monoclinic ZrO₂ [P2₁/c], Cl on the O site complexed with Sc on the Zr site by PBE0 -> Eb (energy cost of separating the pair) for Cl_O¹⁺ + Sc_Zr¹⁻ → (Cl_O-Sc_Zr)⁰ 0.71 eV, Eb (energy cost of separating the pair) for Cl_O⁰ + Sc_Zr¹⁻ → (Cl_O-Sc_Zr)¹⁻ 0.57 eV